We ran r2SCAN meta-GGA on the Sr-Ca pair (Sr_Hf–Ca_Hf) in monoclinic HfO₂ (remark: the host may rearrange around Ca_Hf–Sr_Hf(-2)) and found that its metastable E(2-/3-) - E_VBM is 1.45 eV.

When the H-P pair (Hᵢ–P_Si) in β-Si₃N₄ [P6₃/m, #176] is calculated with HSE06 hybrid DFT, the metastable E(-/2-) - E_VBM is 4.13 eV and the metastable E_CBM - E(-/2-) is 1.65 eV.